Computed values

| Formula | Symmetry | Method | Volume [Å³/atom] |
|---|---|---|---|
| chalcopyrite As2BeSn | #122 | GGA-PBEsol | 21.9 |